Computed values

Q: What does PBE give for Sc2V3Si4 (space group P2_1/c, monoclinic)?
A: The density is 4.37 g/cm^3, the formation energy ΔEcp relative to the most competing phases is -53 meV/atom, the cohesive energy (E_coh) is 5.48 eV/atom and the total density of states (TDOS) at EF is 0.59 per eV per atom.